Computed values

At the r2SCAN level, Ru3Ti5 (P4/mmm) shows a unit cell volume (8 atoms) of 119.6 Å³ and a volume per atom of 14.95 Å³.
According to r2SCAN, ZrTiSi (Pnma) has a unit cell volume (Z = 4) of 212.3 Å³.
According to PBEsol, Co2MnRu3 (Amm2) has a unit cell volume of 141.5 Å³ and a number of atoms in the cell of 12.
At the rVV10 level, S7Sn2TeW2 (P1) shows a unit cell volume of 279.3 Å³ and a number of atoms in the cell of 12.
According to SevenNet-0 (machine-learned potential), LaRhZn (P-62m) has a unit cell volume of 189.6 Å³, a number of formula units Z of 3 and a volume per atom of 21.06 Å³.
According to r2SCAN+rVV10, HfS3 (P21/m) has a unit cell volume of 162.6 Å³ and a number of formula units Z of 2.
According to EAM (force field), Co6W7 (R-3m) has a unit cell volume (hexagonal axes) of 552.0 Å³, a number of formula units Z of 3 and a volume per atom of 14.15 Å³.
According to r2SCAN+U+rVV10, Li7O16W5 (P1) has a unit cell volume of 288.1 Å³ and a number of formula units Z of 1.
At the r2SCAN+rVV10 level, Ba2NiZn (P6_3/mmc) shows a unit cell volume (8 atoms) of 279.0 Å³.
At the r2SCAN level, HfZrN2 (P-6m2) shows a unit cell volume of 188.6 Å³, a number of atoms in the cell of 16 and a volume per atom of 11.79 Å³.
At the r2SCAN+D4 level, NbTe2 (P63/mmc) shows a unit cell volume (Z = 2) of 169.6 Å³.
According to r2SCAN+rVV10, IrO2Pd (R-3m) has a unit cell volume (hexagonal axes, 12 atoms) of 149.5 Å³.
According to r2SCAN, C2Si2Ti3V (Pm) has a unit cell volume (Z = 1) of 100.9 Å³.
According to r2SCAN+D3(BJ), Sn2ZrSe5Te (Cm) has a unit cell volume of 492.9 Å³, a number of formula units Z of 2 and a volume per atom of 27.38 Å³.
According to LDA, BiSbSe2Te (P3m1) has a unit cell volume (5 atoms) of 143.1 Å³.
According to r2SCAN-L, HfSi2Ta2 (P4/mbm) has a unit cell volume of 162.6 Å³ and a number of formula units Z of 2.